Computed values

| formula | space group | functional | plasma frequency [eV] | rms band velocity at the Fermi level [×10⁵ m/s] | figure of merit ρ_0λ [×10⁻¹⁶ Ω m²] | plasma frequency along the direction where it is lowest [eV] | maximum Drude plasma frequency [eV] | ρ_0λ along the best axis [×10⁻¹⁶ Ω m²] |
|---|---|---|---|---|---|---|---|---|
| Ti8Ni3Ag | P4/mmm | r²SCAN | 2.85 | 2.76 | 18.0 | 2.31 | 3.08 | 15.3 |
| RhPt8Ga6 | R-3 | r²SCAN | 4.87 | 5.72 | 15.5 | 4.78 | 5.04 | 15.3 |
| Zr5PtZn4 | P4/mmm | r²SCAN | 2.81 | 3.03 | 20.5 | 1.82 | 3.19 | 16.6 |
| AuSbO3 | C2/m | r²SCAN | 0.40 | 1.82 | 656 | 0.31 | 0.46 | 518 |